Computed values

We ran r2SCAN on Li3Sr4H12 (Im-3m) and found that its mass per unit volume is 2.96 g/cm3, its E_hull (compound itself excluded from the hull) is 130 meV atom⁻¹, its E_coh per atom is 2.56 eV atom⁻¹ and its DOS at the Fermi level is 0.14 per eV per atom.
When Bi2Cu2Ti4Cs (P4/mmm, #123) is calculated with r2SCAN, the transport spin polarisation P_t (negative for minority spin) is 0.0 %, the lowest plasma frequency ω_p along any direction is 0.31 eV, the plasma frequency maximized over polarization directions is 2.98 eV, the ρλ figure of merit is 31.2 10⁻¹⁶ Ω m², the ρ × λ (best axis) is 21.1 10⁻¹⁶ Ω m² and the ρ × λ (worst-case axis) is 807.0 10⁻¹⁶ Ω m².
Measurements on CdIn2S4 (spinel, Fd-3m) find a band gap of 2.2 eV (298 K, indirect). We ran r2SCAN on CdIn2S4 (I-4) and found that its computed band gap E_g is 2.0 eV.
When Zn2BaS3 (P-4m2, #115) (temperature: 300) is calculated with Boltzmann equation in PET-MAD, on a structure that the potential relaxed and DFT didn't, the mean lattice thermal conductivity κ_L at 300 K (BTE, machine learning potential) is 3.24 W/m·K, the κ_ph at 300 K along the most thermally conductive direction, from the BTE using a machine learning potential (MLP) is 4.02 W/m·K, the Boltzmann-transport lattice thermal conductivity κ_l along the poorest-conducting direction at 300 K from a machine-learned force field is 1.67 W/m·K, the MLIP-based Boltzmann-transport lattice thermal conductivity anisotropy (highest/lowest direction) at 300 K is 2.42, the average isotopically pure lattice thermal conductivity at 300 K (BTE, machine-learning potential) is 3.29 W/m·K and the phonon ⟨Γ/ω⟩ at 300 K (MLIP, BTE) is 2.4 %.
We ran r2SCAN on ThS (thorium monosulfide) (Fm-3m, #225) and found that its lowest principal value of ρ_e-ph at 300 K from the r2SCAN functional is 11.41 micro-ohm cm, its maximum-to-minimum directional resistivity ratio from the r²SCAN functional is 1, its electrical resistivity due to phonon scattering at 77 K, calculated with Ziman's formula and the r2SCAN functional is 2.26 micro-ohm cm, its temperature coefficient of the phonon-limited resistivity at 300 K in r2SCAN is 0.35 % per K, its r2SCAN Drude scattering time τ at 300 K is 12.6 fs and its plasma energy ħω_p (r2SCAN) is 5.83 eV.
We ran r2SCAN on Rb2SrBeI6 (C2/c) and found that its net spin moment is 0.0 μB per atom.
When B2 MgAg (Pm-3m) (+3% biaxial strain in the (001) plane) is calculated with LDA (remark: doubtful: the k-mesh, or the interpolation on it, may be too coarse), the min. optical phonon freq. at Γ (imag. as negative) is 206.2 cm-1.
When Zn16S15F (I-43m, #217) is calculated with r2SCAN, the G is 32 GPa and the Young's modulus of elasticity is 84 GPa.
We ran r2SCAN+rVV10 on Mg38O38S3 (P2) and found that its net spin moment is 0.0 μB per atom.
When ordered TlSe0.75S0.25 (Fmm2, #42) is calculated with optB86b-vdW (remark: doubtful: it includes the strain energy of another functional's geometry), the formation energy from the elements is -0.3 eV atom⁻¹.
In the lab, MnFe2O4 (spinel, Fd-3m) shows an ordered moment of 4.6 μB (for Mn, 4.2 K, tetrahedral A-site average, about 81% Mn, rest Fe, neutron diffraction) and a saturation magnetisation of 0.5 T (293 K). When MnFe2O4 (manganese ferrite) (Cmcm, #63) is calculated with HSE06, the highest magnetic moment on any atom is 4.15 μB, the saturation magnetization is 0.00 T and the energy of the lowest non-ferromagnetic order relative to the ferromagnetic state is -126 meV per magnetic atom.
When Cr3Cu2SbSe8 (R-3m, #166) is calculated with r2SCAN, the mass per unit volume is 5.83 g/cm3, the E_hull (compound itself excluded from the hull) is -4 meV atom⁻¹, the E_coh per atom is 3.53 eV atom⁻¹ and the DOS at the Fermi level is 0.27 per eV per atom.
We ran PET-OMat, Reuss's bound at 300 K, on a structure that the potential relaxed and DFT didn't on Ni3Lu2B6 (Cmmm, #65) and found that its Reuss bulk modulus at 300 K from a machine-learning interatomic potential is 188.4 GPa.
When ReYbB4 (Cmmm, #65) is calculated with r2SCAN, the G is 198.3 GPa and the Young's modulus of elasticity is 460 GPa.
When NiAl (nickel monoaluminide) (R-3m, #166) is calculated with PBEsol, the density of states within about 0.2 eV of the Fermi energy is 0.409 states/eV per atom and the average Fermi velocity is 6.241 10⁵ m/s.
We ran r2SCAN, of the electrons alone, at long wavelengths on KTl2GaF6 (Fm-3m) and found that its refraction index is 1.650 and its birefringence δ is 0.000.
We ran r2SCAN on CdTi (P4/nmm, #129) and found that its density of states within about 0.2 eV of the Fermi energy is 0.550 states/eV per atom, its intraband plasma frequency ω_p (isotropic average) is 4.268 eV, its bare in-plane plasma frequency ω_p,ab is 4.486 eV, its unscreened plasma frequency along c is 3.794 eV, its product of resistivity and electron mean free path, averaged over directions is 15.78 10⁻¹⁶ Ω m² and its resistivity–mean free path product in the basal plane is 13.99 10⁻¹⁶ Ω m².
When ordered Mg0.6Zn0.4O(001) surface (Immm, #71) (15.0 Å film) is calculated with rigid-ion Morse (force field), the γ_surf is 2.0 J m-2.
When HgNaCsTe2 (I-4m2, #119) is calculated with r2SCAN, the mass per unit volume is 5.55 g/cm3, the E_hull (compound itself excluded from the hull) is -22 meV atom⁻¹ and the E_coh per atom is 2.23 eV atom⁻¹.
We ran PBEsol on MgTlIn2 (P4/mmm) and found that its logarithmic average phonon frequency ω_log is 6.4 meV, its London magnetic penetration depth of the defect-free crystal is 30 nm, its clean-limit coherence length is 575 nm, its superconducting gap variation over the Fermi surface is 33 %, its electron–phonon coupling constant times mean square phonon energy is 58 meV² and its J_d (clean limit) is 20 MA/cm².
When AgIrMg2 (Fm-3m, #225) is calculated with r2SCAN, the G is 32 GPa and the Young's modulus of elasticity is 87 GPa.
Measurements on LiAlO2 (R-3m) find a = 2.801, c = 14.214 Å (α, NaHF2 type) and a density of 3.41 g/cm³ (α). When α-LiAlO2 (R-3m) is calculated with PBEsol, the unit-cell parameter a is 2.803 Å, the length of lattice vector c is 14.19 Å, the mass per unit volume is 3.401 g/cm3, the average nearest-neighbor distance ⟨d_NN⟩ is 1.962 Å and the mean interatomic distance between aluminum and its 6 nearest neighbouring atoms is 1.915 Å.
Experimentally, GaP (F-43m) has a smallest direct gap of 2.88 eV (0 K, optical absorption). We ran HSE06 on GaP (gallium phosphide) and found that its computed smallest direct gap is 2.873 eV.
We ran r2SCAN+D3(BJ) on a 2D slab of LiOH (lithium hydroxide) (P4/nmm, #129) (3 layers) and found that its cleavage energy E_cl is 0.5 J m-2.